First-principles data

compound; space group; method; result
KN3; R-3m; PBEsol; conventional cell volume (hexagonal axes, Z = 3) 241.9 Å³
B3InP2Sb2; Pm; PBE; conventional cell volume (Z = 1) 145.1 Å³
Pb; I4/mmm; LDA; "conventional cell volume 58.08 Å³; number of atoms in the cell 2"
Co3IrNb4Pb4; P-43m; HISS; "conventional cell volume (12 atoms) 219.5 Å³; volume per atom 18.29 Å³"
Y2GeC; P63/mmc; HISS; "conventional cell volume 166.3 Å³; number of atoms in the cell 8; volume per atom 20.79 Å³"
As2In2ScTa; F222; PBEsol; conventional cell volume (24 atoms) 453.0 Å³
NaCl-type MgSe; -; rSCAN; "conventional cell volume 163.7 Å³; number of atoms in the cell 8; volume per atom 20.46 Å³"
HRbSeZn; R-3m; PBEsol; "conventional cell volume (hexagonal axes) 537.7 Å³; number of atoms in the cell 24; volume per atom 22.40 Å³"